First-principles data

When Zr5Ni2Ag (P-4m2) is calculated with GAM, the cell volume (8 atoms) is 155.8 Å³.